rhombohedral iron borate (0001) on orthorhombic distrontium silicide (010) / r2SCAN+rVV10 / work of separation per unit area 2.33 J m-2 / closest atomic contact across the interface 1.73 Å / interface dipole 3.53 eV
R-3 CrI3(0001) on P41212 SiO2(001) / r2SCAN+rVV10 / work of separation per unit area 0.31 J m-2 / closest atomic contact across the interface 2.60 Å / interface dipole -1.59 eV
tetragonal yttrium disilicide (001) on tetragonal thulium oxyiodide (001) / r2SCAN+rVV10 (remark: this method failed a lab check: work of separation) / work of separation per unit area 0.341 J m-2
Fm-3m ScN(100) on P-3m1 SrMg2N2(0001) / r2SCAN+rVV10 / work of separation per unit area 1.52 J m-2 / closest atomic contact across the interface 2.09 Å / interface dipole 0.705 eV
bilayer ZrTe / r2SCAN+rVV10 (remark: this method failed a lab check: work of separation) / separation energy per unit area 0.489 J m-2
fergusonite praseodymium niobate (010) on hexagonal zinc oxide (11-20) / r2SCAN+rVV10 / work of separation per unit area 1.80 J m-2 / closest atomic contact across the interface 1.95 Å / interface dipole -0.0306 eV
C15 ZrW2(100) on orthorhombic La3TaO7(100) / r2SCAN+rVV10 (remark: this method failed a lab check: work of separation) / work of separation per unit area 2.36 J m-2
Pm-3m NbIr3(100) on Cmcm YGe3(010) / r2SCAN+rVV10 / work of separation per unit area 5.00 J m-2 / closest atomic contact across the interface 2.63 Å / work function difference (film minus the substrate) 0.438 eV
4H SiC(11-20) on C2/c SnNb2O6(100) / r2SCAN+rVV10 / work of separation per unit area 1.14 J m-2 / closest atomic contact across the interface 1.79 Å / interface dipole 1.28 eV
tetragonal Ti4O5(101) on orthorhombic Pt3Ge2(100) / r2SCAN+rVV10 / work of separation per unit area 3.71 J m-2 / closest atomic contact across the interface 2.59 Å / work function difference (film minus the substrate) -1.75 eV
cubic iron(100) on hexagonal Ru2B3(10-12) / r2SCAN+rVV10 / work of separation per unit area 4.35 J m-2 / closest atomic contact across the interface 1.99 Å / work function difference (film minus the substrate) -1.13 eV
Fm-3m Au(100) on P-3m1 Pr2O2Se(0001) / r2SCAN+rVV10 (remark: this method failed a lab check: work of separation) / work of separation per unit area 0.959 J m-2
tetragonal CuBSe2(101) on rhombohedral strontium cyanamide (01-12) / r2SCAN+rVV10 / work of separation per unit area 0.784 J m-2 / closest atomic contact across the interface 1.50 Å / interface dipole 2.33 eV
olivine-structured magnesium orthosilicate (100) covered by cobalt(0001) / r2SCAN+rVV10 (remark: this method failed a lab check: a work of adhesion's change between two substrates) / interface separation energy 1.20 J m-2 / work of adhesion (capped at twice the metal surface energy) 1.20 J m-2 / Young's contact angle 122 degrees
orthorhombic iridium monosilicide (010) on tetragonal zinc tin phosphide (101) / r2SCAN+rVV10 (remark: this method failed a lab check: work of separation) / work of separation per unit area 2.07 J m-2
ζ-Fe2N-structured ditungsten carbide (101) covered by tungsten(110) / r2SCAN+rVV10 / interface separation energy 5.03 J m-2 / work of adhesion (capped at twice the metal surface energy) 5.03 J m-2 / Young's contact angle 73 degrees / metal–substrate distance 1.52 Å
C-type praseodymium(III) oxide (110) on cubic gallium phosphide (110) / r2SCAN+rVV10 / work of separation per unit area 1.54 J m-2 / closest atomic contact across the interface 1.91 Å / interface dipole -3.02 eV
rock-salt lithium fluoride (100) on hexagonal cadmium sulfide (10-10) / r2SCAN+rVV10 / work of separation per unit area 0.255 J m-2 / closest atomic contact across the interface 2.43 Å / interface dipole -1.09 eV
Fm-3m CoSi2(111) on P63/mmc Mg(0001) / r2SCAN+rVV10 / work of separation per unit area 2.02 J m-2 / closest atomic contact across the interface 2.58 Å / work function difference (film minus the substrate) 1.35 eV
monoclinic zirconia(11-1) on cubic cadmium telluride (100) / r2SCAN+rVV10 / work of separation per unit area 0.45 J m-2 / closest atomic contact across the interface 2.37 Å / interface dipole -0.62 eV
cubic hafnium dodecaboride (110) on bcc tungsten(110) / r2SCAN+rVV10 / work of separation per unit area 5.73 J m-2 / closest atomic contact across the interface 2.12 Å / work function difference (film minus the substrate) 0.137 eV
cubic MgAu(110) on orthorhombic disilicon dinitride oxide (010) / r2SCAN+rVV10 (remark: this method failed a lab check: work of separation) / work of separation per unit area 1.79 J m-2
rhombohedral perovskite-structured lanthanum aluminate (10−10) covered by iridium(001) / r2SCAN+rVV10 (remark: this method failed a lab check: a work of adhesion's change between two substrates) / interface separation energy 1.36 J m-2 / work of adhesion (capped at twice the metal surface energy) 1.36 J m-2 / Young's contact angle 128 degrees
niobium monoxide-structured niobium monoxide (110) covered by titanium(0001) / r2SCAN+rVV10 (remark: this method failed its lab check) / interface separation energy 4.25 J m-2 / work of adhesion (capped at twice the metal surface energy) 4.25 J m-2 / Young's contact angle 40 degrees